Calculations on trigonal CdI6InRb (space group #149) with DFT (PBEsol) yield a cell volume V of 401.1 Å³, a number of formula units Z of 1 and a volume per atom of 44.57 Å³.